DFT (r2SCAN) gives AgAl (P-6m2, hexagonal) a volume of the conventional unit cell of 32.82 Å³ and a number of atoms in the cell of 2.
DFT (r2SCAN) predicts that MnGa3As4 (P-43m) has a volume of the conventional unit cell of 183.6 Å³ and a number of formula units Z of 1.
DFT (r2SCAN) gives Co4Ni8Zn3Ga (Pm-3m, cubic) a volume of the conventional unit cell of 181.3 Å³ and a number of formula units Z of 1.
PET-MAD-S 1.6 (machine-learned potential) gives MgCu2PbTe4 (I-4, tetragonal) a volume of the conventional unit cell of 496.0 Å³ and a number of atoms in the cell of 16.
DFT (r2SCAN) predicts that BaSr3Mg4Ag4 (Amm2, orthorhombic) has a volume of the conventional unit cell of 701.3 Å³, a number of atoms in the cell of 24 and a volume per atom of 29.22 Å³.
DFT (PBE) predicts that ZrIr (Pnma, orthorhombic) has a volume of the conventional unit cell (8 atoms) of 148.6 Å³.
DFT (PBEsol) gives NdIrInGa4 (P4/mmm, tetragonal) a volume of the conventional unit cell of 133.3 Å³ and a number of atoms in the cell of 7.
DFT (PBEsol) predicts that La5CuSb3 (P6_3/mcm, hexagonal) has a volume of the conventional unit cell of 517.0 Å³ and a number of atoms in the cell of 18.
r²SCAN+rVV10 predicts that GdBrCl2 (C2/m, monoclinic) has a volume of the conventional unit cell (Z = 4) of 517.0 Å³.
DFT (PBEsol) gives KMgCdInSe2S2 (C2, monoclinic) a volume of the conventional unit cell of 442.6 Å³ and a number of formula units Z of 2.
optPBE-vdW gives PdAlSb (F-43m, cubic) a volume of the conventional unit cell of 250.5 Å³ and a number of atoms in the cell of 12.
DFT (r2SCAN) predicts that NbC (P6_3/mmc, hexagonal) has a volume of the conventional unit cell of 134.8 Å³ and a number of atoms in the cell of 12.
MACE-MPA-0 (machine-learned potential) predicts that Y2Ni2Ga (Immm, orthorhombic) has a volume of the conventional unit cell of 187.6 Å³ and a number of atoms in the cell of 10.
r²SCAN+U predicts that Rb2KFeF6 (Fm-3m, cubic) has a volume of the conventional unit cell of 698.4 Å³ and a number of formula units Z of 4.
PET-OMat-S+D3(BJ) (machine-learned potential) predicts that Sr2TeBrCl (P3m1, trigonal) has a volume of the conventional unit cell of 166.5 Å³ and a number of atoms in the cell of 5.
DFT (r2SCAN) gives diamond cubic Sn a volume of the conventional unit cell of 282.2 Å³, a number of atoms in the cell of 8 and a volume per atom of 35.27 Å³.